With LDA, we obtain for HfAuIn [F-43m] a calculated minimum direct band gap of 0.749 eV.